Simulation summary

crystal, symmetry, system, theory, remark, result
Mg3Te2Se, Cc, N on Se's site, r²SCAN+rVV10 with HSE06 band edges, further charges may be stable, (0/-) defect level above the top of the valence band 0.67 eV; (0/-) defect level below the bottom of the conduction band 2.53 eV
AgCd2InS4, "I-42m, #121", Sr replacing Ag, HSE06, -, (+/0) defect level above the top of the valence band 1.74 eV; (+/0) defect level below the bottom of the conduction band 0.03 eV